First-principles data

compound & symmetry & system & functional & remark & result \\
\hline
ZrZn/CdTe(110) interface & - & - & DFT (r2SCAN) & - & γ_int 0.35 J m⁻² \\
BaSr3Co2Pd2N2 & Fmmm & -0.5% biaxial strain in the (010) plane & DFT (PBEsol) & - & computed energy band gap 0.00 eV \\
ScAsS₃ & Pnma, no. 62 & As self-interstitial (Asᵢ), under the most favorable growth conditions for the defect & r2SCAN+rVV10 with HSE06 band edges & further charges may be stable & energy of formation for net charge +3 with the electron chemical potential at the VBM -1.70 eV; energy of formation for net charge +1 with the electron chemical potential at the VBM 0.69 eV \\
Sc2CoSi2 & C2/m & - & DFT (r2SCAN) & - & ⟨μ_spin(Co)⟩ within atomic spheres 0.64 Bohr magnetons \\
Sr16ZrGe15O48 & Fm-3m & temperature: 300, carriers: electrons, doping: 19 & DFT (r2SCAN) & - & AMSET-calculated n-type mobility at 300 K along the axis with the second-highest mobility 269 cm²/(V s); polar optical phonon (POP) fraction of intrinsic electron scattering at 300 K 95 %; inverse electron lifetime due to polar phonons in the impurity-free crystal at 300 K 25.7 per ps; electron mobility at n = 10¹⁹ cm⁻³ and 300 K (AMSET) 222 cm²/(V s); electrical conductivity at an electron concentration of 10¹⁹ cm⁻³ and 300 K (AMSET) 355 S/cm; maximum n-type power factor along the best axis at 300 K (AMSET) 3.4 μW/(cm K²) \\
Ge₆SSeTe₄ & Pm, no. 6 & Ga-for-Ge substitution (Ga_Ge) (next to 1 S and 5 Te), on 1 of 24 sublattice sites & vdW-DF2 & doubtful: it relaxed to a cell whose proportions differ from the given one's by over 8% & substitutional energy -0.02 eV \\
In2Al3N5 & R-3m & +2% uniaxial strain along [11-20] & PET-OMAD-S (machine-learned potential) & - & κl,avg (300 K) 8.005 W m-1 K-1; κ_lat ⊥ c at 300 K 9.117 W m-1 K-1; c-axis lattice thermal conductivity at 300 K 5.782 W m-1 K-1; average lattice thermal conductivity of the isotopically pure crystal at 300 K 8.011 W m-1 K-1 \\
half-Heusler SnNiTi & F-43m, no. 216 & calculated at 600 K & DFT (r2SCAN) & - & median MFP of heat-carrying phonons 44 nm; median group velocity of heat-carrying phonons 3.0 km/s; median phonon lifetime (heat-carrying modes) 14 ps \\
Ti₈LiO₁₆ & P1, no. 1 & - & r2SCAN+U & - & net spin moment 0.04 μB/atom \\
CaSr₃Sb₂S & Immm, no. 71 & - & r2SCAN+rVV10 & without LO-TO splitting & highest phonon wavenumber at q = 0 (without LO–TO splitting) 394 1/cm \\
Sr₂As₂O₂Te₃ & C2/m, no. 12 & - & AK13 & doubtful & mean electronic dielectric constant ε∞ 14.28; polarization-averaged long-wavelength refractive index 3.779 \\
AuRhCa₄ & C2/c, no. 15 & - & DFT (r2SCAN) & - & middle principal plasma frequency normalised by the highest 0.82; integrated solar absorptance A_sol of an optically flat surface 39 %; visible light transmittance of a film 10 nm thick 42 %; negative of the ratio of the real to the imaginary part of the permittivity at 633 nm 0.64; R(633 nm) 60 %; reflectivity difference ΔR between polarisations at λ = 633 nm 9 points \\
amorphous Ge35Te46Se19 & - & - & r2SCAN+rVV10 & a learned potential made the glass; this method failed its lab check; its conductivities tend to be low & κAF at 300 K 0.135 W m-1 K-1; thermal diffusivity at 300 K 0.110 mm²/s \\
Cu₂LaO₄ & C2/c, no. 15 & - & hybrid DFT (HSE06) & - & κ-weighted median phonon MFP (HSE06, BTE, 300 K) 72.1 nm; fraction of the scattering of heat-carrying phonons arising from four-phonon (4ph) processes in an HSE06 Boltzmann transport calculation at 300 K 2.5 % \\
R-3 CaSnF₆(01-12)/Cmcm Ta₃N₅(001) & - & - & r2SCAN+rVV10 & - & work of separation (WoS) 1.06 J m⁻²; smallest cross-interface atomic separation 2.03 Å; potential step due to the interface dipole -0.150 eV \\
In₄CdBr₆ & P4/mnc, no. 128 & - & r2SCAN+rVV10 & - & E above hull 4 meV per atom; cohesive energy per atom 2.71 eV/atom; density 5.24 g/cm3 \\
Ti₄Fe₆O₁₅ & P-1, no. 2 & - & r2SCAN+U & - & net spin moment 0.64 μB/atom \\
CrBePbF₆ & P1, no. 1 & - & r2SCAN+U & - & E_f -2.90 eV/atom \\
Mg₂Ba₅(110) surface & Ibam, no. 72 & outermost layer Ba, subsurface Mg & DFT (r2SCAN) & - & surface energy γ 0.36 J m⁻² \\
Ba2Pd6AuSb & C2/m & - & DFT (r2SCAN) & - & absolute value of the nuclear quadrupole coupling constant of antimony 198 MHz; max. NQR freq. (Sb) 56.5 MHz \\
PdIr₂Cr(11-20) surface & R-3m, no. 166 & 5.4 Å thick film & DFT (PBEsol) & - & computed energy band gap 0.00 eV \\
NbCa₂N₃ & C2/c, no. 15 & - & DFT (r2SCAN) & has imaginary modes & electronic part of the relative permittivity (εel) 6.11; refractive index 2.47; birefringence 0.388; normal-incidence reflectance below the band gap 0.180; high-frequency polarizability α∞ 13.9 Å³ per formula unit; highest polar LO phonon frequency 784 1/cm \\
Tm₂SrO₄ & Pnma, no. 62 & - & DFT (r2SCAN) & - & E_f -3.74 eV/atom \\
NiCoSrAs₂ & I-4m2, no. 119 & - & DFT (r2SCAN) & - & per-atom electron population of the occupied Co(3d) states 7.9; barycentre of the filled part of the Co 3d band referenced to the Fermi energy -2.30 eV; per-atom electron population of the occupied Ni(3d) states 8.9; barycentre of the filled part of the Ni 3d band referenced to the Fermi energy -2.27 eV; per-atom electron population of the occupied As(4s) states 1.7; barycentre of the filled part of the As 4s band referenced to the Fermi energy -11.76 eV \\
Sn₂GaZn & P4/mmm, no. 123 & - & DFT (r2SCAN) & - & Zn 3d projected DOS at the Fermi level (states/eV per Zn atom) 0.009; Ga 4s projected DOS at the Fermi level (states/eV per Ga atom) 0.12; Ga 4p projected DOS at the Fermi level (states/eV per Ga atom) 0.25; Sn 5s projected DOS at the Fermi level (states/eV per Sn atom) 0.087; Sn 5p projected DOS at the Fermi level (states/eV per Sn atom) 0.42 \\
K2MoOCl5 & Pnma & - & r2SCAN+U+rVV10 & without LO-TO splitting & highest phonon wavenumber at q = 0 (without LO–TO splitting) 1016 1/cm \\
Tl/Cd₂SeTe(001) interface & - & - & r2SCAN with HSE06 band edges & this method failed a lab check: a barrier's change between two contacts on one III–V crystal; this method failed a lab check: a barrier's change between two nitrides or other such compounds on Si or Ge & Schottky barrier Φp 1.01 eV \\
Rh₂YB₂C(001) surface & I4/mmm, no. 139 & outermost layer B, subsurface 2 Rh & DFT (r2SCAN) & - & vacuum work function 5.58 eV \\
KGeSe₃ & P-1, no. 2 & - & r2SCAN+rVV10 shifted to the HSE06 gap & - & long-wavelength refractive index 2.54; electronic part of the relative permittivity (εel) 6.47; refractive index at 589 nm 2.91; long-wavelength Δn 0.510; double refraction for 589 nm light 0.834; photon energy at which the direct absorption coefficient reaches 1 μm⁻¹ 2.36 eV \\
BiLa₃Te₂ & Cmmm, no. 65 & - & DFT (r2SCAN) & - & elastic shear modulus 29 GPa; Young's modulus of elasticity 73 GPa \\
LiMgPdSn-type SnCoFeTi & - & - & r2SCAN+rVV10 & doubtful & volume 13.8 Å³ per atom \\
NaBaAsF6 & P312 & - & DFT (r2SCAN) & - & electron effective mass 1.20 m0 \\